Computed values

At the r²SCAN level, SiO2 in I-42d (at 300 K) shows a cubic forces at classical thermal displacements percent of harmonic of 12. At the r²SCAN+rVV10 level, Ca2In2Bi3 in No. 12 shows a mean interband ε2 from 800 to 2500 nm of 8.8. According to r²SCAN+rVV10, Rb2NaGaI4 in No. 10 has an electron mass (along b) of 0.33 m_e, an electron mass (at 8° from the normal to the bc plane) of 0.61 m_e and an electron mass (at 8° from c) of 2.4 m_e. According to TASK, C10H14O4Pt in No. 2 (at 1.5 GPa) has an electron effective mass of 2.72 m_e. According to r²SCAN+rVV10, Sr3PdAs4 in No. 71 has a mean Bader charge (Sr) of 1.41 e, a mean Bader charge (Pd) of -0.30 e and a mean Bader charge (As) of -0.99 e. At the r²SCAN level, Tl2Ag5F12 in P-1 shows a magnetic moment of 0.00 μB/atom. According to HSE, Ag3NbS4 in No. 31 has a calculated band gap of 2.03 eV. At the r²SCAN+rVV10 level, Cs3Pr2TmS6 in No. 12 shows an electron density of states mass of 1.2 m_e, an effective density of conduction states at 300 K of 3.2e+19 per cm³, a distance to the next conduction band of 0.50 eV, a hole mass of 1.1 m_e, a hole density of states mass of 2.0 m_e and an effective density of valence states at 300 K of 6.8e+19 per cm³. At the r²SCAN level, Na2BeO2 in I-42d shows a shear modulus of 35 GPa and a Young's modulus of 95 GPa. According to r²SCAN, ScZrTi in No. 187 has a wavelength (dip in reflectance) of 400 nm and a reflectance (dip in reflectance) of 53 %. According to HSE, La4TiPS2 in No. 10 has a formation energy of -1.34 eV/atom. According to r²SCAN, Rb5PuO6 in No. 12 has a calculated band gap of 2.34 eV. At the r²SCAN level, C36 ScFe2 in P63/mmc shows a bulk over shear modulus of 1.86, a longitudinal sound speed of 5.74 km/s, a transverse sound speed of 3.21 km/s, a mean sound speed of 3.57 km/s, a Debye temperature of 436 K and a minimum lattice thermal conductivity of 1.1 W/(m K). At the r²SCAN level, Na4SeO5 in I4 shows an energy above hull of 10 meV/atom, a cohesive energy of 3.58 eV/atom and a density of 3.43 g/cm³. According to HSE, LaAu2AgAl2 in P-3m1 has a density of states within about 0.4 eV of the Fermi level of 0.405 states/eV per atom. At the r²SCAN level, MgSnO3 in No. 140 shows an energy above hull of 369 meV/atom, a cohesive energy of 4.65 eV/atom, a density of 5.38 g/cm³ and a formation energy with spin-orbit coupling of -1.945 eV/atom.